{"formula": "LuAlH5F", "sg": "I4mm", "xc": "mTASK", "remark": "doubtful", "reciprocal of the direction-averaged inverse hole effective mass [mₑ]": 0.852}
{"formula": "LaWN3", "sg": "C2/c", "xc": "r2SCAN shifted to the HSE06 gap", "refractive index extrapolated to infinite wavelength": 2.55, "electronic contribution to the dielectric constant": 6.48, "real part of the complex refractive index at 589 nm": 2.70, "zero-frequency electronic birefringence Δn(0)": 0.204, "refractive-index anisotropy at 589 nm": 0.239, "reciprocal dispersive power": 13}
{"formula": "AgZn₂Al₂", "sg": "R3̄m, No. 166", "xc": "DFT-r2SCAN", "volume [Å³/atom]": 15.6}
{"formula": "interstitial H at the Al(001)/Ge(001) interface", "case": "2D concentration of 1.55×10¹⁴ atoms per cm²", "xc": "DFT-HSE06", "remark": "an idealized interface; the same calculation in r2SCAN failed its lab check", "energy of the interstitial configuration in the interior of germanium, measured from the primary interface site [eV]": 1.31, "energy difference, interfacial interstitial minus principal interface site [eV]": 0.00, "interface Al-site substitution energy relative to the main interface site [eV]": -0.07, "energy of the interstitial configuration in the interior of aluminum, measured from the primary interface site [eV]": 0.30}
{"formula": "Zn3In2O6", "sg": "P1", "xc": "DFT-r2SCAN", "bulk elastic modulus [GPa]": 148}
{"formula": "Sr₂IrNbO₆", "sg": "P2₁/m, No. 11", "xc": "DFT-r2SCAN", "⟨q_Bader⟩(Sr) [e]": 1.63, "⟨q_Bader⟩(Ir) [e]": 1.51, "⟨q_Bader⟩(Nb) [e]": 2.76, "⟨q_Bader⟩(O) [e]": -1.26}
{"formula": "MnPSe₃", "sg": "R3̄, No. 148", "xc": "r2SCAN+rVV10", "zz component of the Se electric-field-gradient tensor in its principal axis system [×10²¹ V/m²]": 44.5, "EFG asymmetry parameter η at the Se site": 0.05}
{"formula": "Pd₃Ag", "sg": "Pmm2, No. 25", "xc": "DFT-r2SCAN", "bare intraband plasma frequency ħω_p [eV]": 5.02, "minimum principal-axis bare plasma energy ħω_p,min [eV]": 3.65, "lowest-energy plasmon [eV]": 7.53, "plasmonic figure of merit −ε′/ε″ at 633 nm": 0.51, "αs (opaque sample) [%]": 32, "luminous transmittance of a 10 nm thick film [%]": 26}
{"formula": "U₂Mo₃Si₄", "sg": "P2₁/c, No. 14", "xc": "DFT-r2SCAN", "volume [Å³/atom]": 16.9}
{"formula": "Ti₂Ta₅V₂Ge₃C₆", "sg": "P6₃/mmc, No. 194", "xc": "DFT-r2SCAN", "epitaxial strain on 4H-SiC(0001) at the optimal symmetry-conserving lattice match [%]": 1.6, "MCIA on 4H-SiC(0001) (mismatch ≤ 2%) [Å²]": 8, "misfit strain for the best simple symmetry-preserving match to 4H-SiC(0001) [%]": 1.6, "strain ε of the best simple epitaxial fit to 4H-SiC(0001) [%]": 1.6}
{"formula": "CaAgAs", "sg": "P6̄2m, No. 189", "case": "hole transport", "xc": "r2SCAN + spin-orbit coupling", "remark": "The undoped crystal's own electrons and holes change the coefficient by 10 μV/K or more up to 10¹⁸ per cm³ at 300 K, up to 10¹⁹ at 600 K and up to 10¹⁹ at 900 K, and the second set's often at heavier doping and lower temperature too. Those values hang on the gap, and on giving electrons and holes the same relaxation time. r2SCAN usually makes a gap too narrow. HSE06 gives these bands a gap of 0.07 eV", "S (300 K, doping 1e+18 cm⁻³) [uV/K]": 98, "S (300 K, doping 1e+19 cm⁻³) [uV/K]": 119, "S (300 K, doping 1e+20 cm⁻³) [uV/K]": 34}
{"formula": "Hg₃BeS₄(110) slab", "sg": "I4̄2m, No. 121", "xc": "DFT-r2SCAN", "surface energy [J/m^2]": 0.33}